B2F14NiZn2 [P-3], (0001) slab
functional: r2SCAN+rVV10
semilocal ionisation potential IP = E_vac − EV: 11.19 eV
surface χ (semilocal DFT): 9.17 eV

As6Ge5O25 [R-3], (11-20) slab
functional: r2SCAN+rVV10
remark: about 0.5 eV less on a face of like energy
semilocal ionisation potential IP = E_vac − EV: 10.39 eV
surface χ (semilocal DFT): 6.77 eV

BiO6ScTe [P-31c], (11-20) slab, against: Si
functional: r2SCAN+rVV10
semilocal ionisation potential IP = E_vac − EV: 6.78 eV
surface χ (semilocal DFT): 4.15 eV

Ni2VRe2AsO14 [P-31c], (0001) surface
functional: r2SCAN+U+rVV10
semilocal ionisation potential IP = E_vac − EV: 9.14 eV
surface χ (semilocal DFT): 7.72 eV